Computed values

Q: What does LDA give for rhombohedral SnSc2Se in R-3m?
A: The unit-cell volume (hexagonal axes) is 251.0 Å³ and the number of formula units Z is 3.

Q: What does revTPSS give for rock salt CsCl?
A: The unit-cell volume (Z = 4) is 352.6 Å³.

Task: estimate the r2SCAN result for beta-Sn in I41/amd.
Answer: unit-cell volume 110.2 Å³ and number of atoms in the cell 4

Task: estimate the optB88-vdW result for monoclinic Nb4Hf in C2/m.
Answer: unit-cell volume 187.0 Å³ and number of formula units Z 2

Q: What does r2SCAN give for monoclinic Y3CCl in C2/m?
A: The unit-cell volume is 443.6 Å³ and the number of formula units Z is 4.

Task: estimate the SevenNet-l3i5 (machine-learned potential) result for orthorhombic Co2ReWP2 in Pmn21.
Answer: unit-cell volume 145.4 Å³, number of formula units Z 2 and volume per atom 12.12 Å³

Task: estimate the HSE06 result for rhombohedral In2AlGa2N5 in R3m.
Answer: unit-cell volume (hexagonal axes) 383.0 Å³, number of formula units Z 3 and volume per atom 12.77 Å³

Task: estimate the PET-OMat-S (machine-learned potential) result for orthorhombic ordered MgPd5Al0.5Ga1.5 in Amm2.
Answer: unit-cell volume 487.4 Å³ and number of atoms in the cell 32

Task: estimate the r2SCAN result for triclinic CdAgLiSiSe3Te in P1.
Answer: unit-cell volume (Z = 1) 209.6 Å³

Task: estimate the PBEsol result for BAl2As2Sb in Cm.
Answer: unit-cell volume (12 atoms) 261.3 Å³

Q: What does PBE give for vacancy-ordered double perovskite PtCs2Cl6 in Fm-3m?
A: The unit-cell volume is 1189 Å³ and the number of atoms in the cell is 36.

Task: estimate the r2SCAN result for PtSnO in Pca21.
Answer: unit-cell volume (Z = 4) 194.9 Å³

Task: estimate the PBE+D3 result for hexagonal Au2Nb in P6/mmm.
Answer: unit-cell volume (3 atoms) 50.79 Å³

Task: estimate the PBEsol result for triclinic VNb3Se10 in P1.
Answer: unit-cell volume (14 atoms) 308.4 Å³ and volume per atom 22.03 Å³

Task: estimate the PBE+U result for TmEuNiAs2 in P63mc.
Answer: unit-cell volume (Z = 2) 221.2 Å³

Task: estimate the SevenNet-0+D3(BJ) (machine-learned potential) result for rhombohedral ScSb3Se2Te4 in R3m.
Answer: unit-cell volume (hexagonal axes) 865.3 Å³ and number of formula units Z 3